According to PET-OMAD-S (machine-learned potential), the Ag-Al compound AgAl (Pmma, #51) has an average linear CTE at 300 K of 21.53 ppm/K, a Grüneisen γ(300 K) of 2.648, a heat capacity at constant pressure (300 K) of 49.48 J/(mol K) and a standard entropy at 298.15 K of 71.70 J/(mol K).

According to r2SCAN meta-GGA, the Sc-Pd-In compound ScPdIn2 (I4/mmm, #139) has a hull distance of 55 meV per atom, an atomisation energy per atom of 3.85 eV atom⁻¹, a DOS at the Fermi level of 0.63 per eV per atom, an unrenormalised electronic heat capacity coefficient of 5.88 mJ/(mol K²) and a theoretical density of 7.83 g cm⁻³.